DFT results

## ilmenite-type ZnSnO3 in R-3
MACE-MPA-0 (machine-learned potential) results
volume of the unit cell (hexagonal axes, Z = 6): 356.7 Å³

## Cs3SnSb3 in Cm
GGA-PBEsol results
remark: doubtful: it relaxed to a cell whose proportions differ from the given one's by over 8%
volume of the unit cell: 607.8 Å³
number of formula units Z: 2

## AuMg2PtSb2 in P-4m2, tetragonal
PET-OMAD-S (machine-learned potential) results
volume of the unit cell: 128.5 Å³
number of atoms in the cell: 6
volume per atom: 21.41 Å³

## GeIrLuZn in F-43m, cubic
r²SCAN results
volume of the unit cell: 266.9 Å³
number of formula units Z: 4
volume per atom: 16.68 Å³

## Ga3InSc4Sr4 in I4mm, tetragonal
HSE results
volume of the unit cell: 718.4 Å³
number of formula units Z: 2

## BaGa2O7Sb2 in C2, monoclinic
r2SCAN+rVV10 results
volume of the unit cell (24 atoms): 420.7 Å³
volume per atom: 17.53 Å³

## Nb2NiV3 in R-3m, rhombohedral
GGA-PBEsol results
volume of the unit cell (hexagonal axes, Z = 3): 254.9 Å³

## CsF3NV in R3m, rhombohedral
r²SCAN results
volume of the unit cell (hexagonal axes): 946.1 Å³
number of atoms in the cell: 18

## Rb3Cr2H9 in R3m
r²SCAN results
volume of the unit cell (hexagonal axes, 42 atoms): 674.5 Å³
volume per atom: 16.06 Å³

## In2PtSr in Cmcm, orthorhombic
GGA-PBE results
volume of the unit cell (16 atoms): 403.3 Å³

## BCa2Ir in R3m, rhombohedral
rSCAN results
volume of the unit cell (hexagonal axes, Z = 3): 271.0 Å³
volume per atom: 22.58 Å³

## CCuNbO5 in Pccn, orthorhombic
r2SCAN+rVV10 results
volume of the unit cell (Z = 8): 734.1 Å³

## BaF12P2 in P-4m2, tetragonal
r2SCAN+rVV10 results
volume of the unit cell (15 atoms): 220.8 Å³
volume per atom: 14.72 Å³

## ScInN2 in P3m1
r²SCAN results
volume of the unit cell: 59.62 Å³
number of atoms in the cell: 4

## AlLu3 in P-62m, hexagonal
GGA-PBE results
volume of the unit cell (8 atoms): 211.0 Å³
volume per atom: 26.37 Å³

## Th2CdZnAs2N2 in P4/nmm
r2SCAN+rVV10 results
volume of the unit cell: 310.6 Å³
number of formula units Z: 2

## CoFeHf2Sb2 in I-42d, tetragonal
GGA-PBE results
volume of the unit cell: 454.3 Å³
number of formula units Z: 4

## GaH4Na in Cmcm, orthorhombic
r²SCAN results
volume of the unit cell (Z = 4): 327.6 Å³

## BBr2Cd2O3Rb in R32, rhombohedral
HISS results
volume of the unit cell (hexagonal axes, Z = 3): 735.7 Å³
volume per atom: 27.25 Å³

## Sn2GeSi5 in Cm
GGA-PBE results
volume of the unit cell: 390.2 Å³
number of formula units Z: 2

## Rh5Sn in Cmmm
GGA-PBEsol results
volume of the unit cell (Z = 2): 173.0 Å³

## BaNaP7 in P21/m, monoclinic
r2SCAN+rVV10 results
volume of the unit cell: 457.7 Å³
number of atoms in the cell: 18

## AsCdSbSnTeZn in P3m1, trigonal
r2SCAN+rVV10 results
volume of the unit cell: 180.3 Å³
number of atoms in the cell: 6

## AlAs3In2 in C2221, orthorhombic
PET-OMAD-S (machine-learned potential) results
volume of the unit cell (Z = 4): 631.0 Å³
volume per atom: 26.29 Å³